First-principles data

triclinic Ni3OF5 (#1) was studied in r2SCAN+U shifted to the HSE06 gap, where its refractive index in the long-wavelength limit equals 1.68, its ε_inf equals 2.82, its index of refraction n for 589 nm light equals 1.73, its optical birefringence (λ → ∞) equals 0.048, its birefringence at 589 nm equals 0.054 and its Vd equals 15.

Within r2SCAN+U shifted to the HSE06 gap, orthorhombic BaNd2NiO5 (#71) is found to have a refractive index in the long-wavelength limit of 2.05, an ε_inf of 4.21, an index of refraction n for 589 nm light of 2.10, an optical birefringence (λ → ∞) of 0.043, a birefringence at 589 nm of 0.047 and a Vd of 32.

orthorhombic Na2InMoF8 (#65) was studied in r2SCAN+U shifted to the HSE06 gap, where its refractive index in the long-wavelength limit equals 1.49, its ε_inf equals 2.21, its index of refraction n for 589 nm light equals 1.50, its optical birefringence (λ → ∞) equals 0.048, its birefringence at 589 nm equals 0.051 and its Vd equals 56.

Within r2SCAN+rVV10 shifted to the HSE06 gap, orthorhombic Cs3Pb2Br3Cl4 (#71) is found to have a refractive index in the long-wavelength limit of 1.90, an ε_inf of 3.59, an index of refraction n for 589 nm light of 2.00, an optical birefringence (λ → ∞) of 0.094, a birefringence at 589 nm of 0.159 and a Vd of 9.0.

orthorhombic CsCdP3O9 (#62) was studied in r2SCAN shifted to the HSE06 gap, where its refractive index in the long-wavelength limit equals 1.55, its ε_inf equals 2.41, its index of refraction n for 589 nm light equals 1.56, its optical birefringence (λ → ∞) equals 0.016, its birefringence at 589 nm equals 0.016 and its Vd equals 76.

cubic Ba2NF (#227) was studied in r2SCAN shifted to the HSE06 gap, where its refractive index in the long-wavelength limit equals 2.18, its ε_inf equals 4.76, its index of refraction n for 589 nm light equals 2.45, its absorption threshold for vertical transitions at α = 1 μm⁻¹ equals 2.17 eV, its computed absorption onset relative to the band gap equals 0.42 eV and its absorption threshold for vertical transitions at α = 10 μm⁻¹ equals 3.01 eV.

Within r2SCAN shifted to the HSE06 gap, SrCu3Sn4O12 (Im-3) is found to have a refractive index in the long-wavelength limit of 2.04, an ε_inf of 4.16, an index of refraction n for 589 nm light of 2.10, a Vd of 24, an absorption threshold for vertical transitions at α = 1 μm⁻¹ of 3.66 eV and a computed absorption onset relative to the band gap of 0.57 eV.

Within r2SCAN shifted to the HSE06 gap, tetragonal MgZrMoO6 (#102) is found to have a refractive index in the long-wavelength limit of 2.32, an ε_inf of 5.40, an index of refraction n for 589 nm light of 2.46, an optical birefringence (λ → ∞) of 0.069, a birefringence at 589 nm of 0.061 and a Vd of 13.

tetragonal CaAcCr2O8 (#119) was studied in r2SCAN+U shifted to the HSE06 gap, where its refractive index in the long-wavelength limit equals 2.18, its ε_inf equals 4.74, its optical birefringence (λ → ∞) equals 0.038, its birefringence at 589 nm equals 0.902, its absorption threshold for vertical transitions at α = 1 μm⁻¹ equals 1.71 eV and its computed absorption onset relative to the band gap equals 0.03 eV.

Within r2SCAN shifted to the HSE06 gap + SOC, rhombohedral Li2SrPbBr6 (#146) is found to have a refractive index in the long-wavelength limit of 1.96, an ε_inf of 3.85, an index of refraction n for 589 nm light of 2.04, an optical birefringence (λ → ∞) of 0.044, a birefringence at 589 nm of 0.053 and a Vd of 17.

trigonal Cs2TiF6 (#164) was studied in r2SCAN shifted to the HSE06 gap, where its refractive index in the long-wavelength limit equals 1.55, its ε_inf equals 2.41, its index of refraction n for 589 nm light equals 1.56, its optical birefringence (λ → ∞) equals 0.016, its birefringence at 589 nm equals 0.017 and its Vd equals 62.

Within r2SCAN+rVV10 shifted to the HSE06 gap, C15H10BrClO (P-1) is found to have a refractive index in the long-wavelength limit of 1.93, an ε_inf of 3.73, an index of refraction n for 589 nm light of 2.06, an optical birefringence (λ → ∞) of 0.655, a birefringence at 589 nm of 0.868 and an absorption threshold for vertical transitions at α = 1 μm⁻¹ of 3.04 eV.